LuScHfO₅ (#36), neutral vacancy on the O sublattice (site 1 of 5), 32-atom cell, chemical potentials of the pure elements | GGA-PBEsol | formation energy 6.60 eV
Ni₂Cu₈Au (#12), neutral vacancy on the Cu sublattice, 4i site at (0.45, 0, 0.28), Cu-rich conditions | r²SCAN | formation energy 0.93 eV
Mg₂CdHgTe₄ (#38), neutral interstitial Li, 32-atom cell, chemical potentials of the pure elements | LAK (remark: doubtful: it includes the strain energy of another functional's geometry) | formation energy 0.17 eV
MgTiO₃ (#2), neutral vacancy on the O sublattice (next to 2 Mg and 2 Ti), 30-atom cell, chemical potentials of the pure elements | optB88-vdW (remark: doubtful: it includes the strain energy of another functional's geometry) | formation energy 6.38 eV
HfTaS₂Se₂ (#156), neutral antisite S on the Se sublattice (next to 3 Hf), 24-atom cell, chemical potentials of the pure elements | r2SCAN+D3(BJ) | formation energy -0.59 eV
TiIr₄Zn₂Ga (#123), neutral antisite Ti on the Ir sublattice, 32-atom cell, chemical potentials of the pure elements | r²SCAN | formation energy 0.74 eV
Ti₄AlSiC₂ (#187), neutral vacancy on the Ti sublattice (site 1 of 2), 32-atom cell, chemical potentials of the pure elements | PET-OMAD-S (machine-learned potential) | formation energy 5.49 eV
TbMgNi (#63), neutral vacancy on the Mg sublattice, under magnesium-rich conditions | r²SCAN | formation energy 1.28 eV